DFT results

formula, space group, method, bulk modulus [GPa], lab value
Al₂O₃ (alumina), R3̄, r2SCAN, 210, Al2O3 (phase not stated): bulk modulus 253 GPa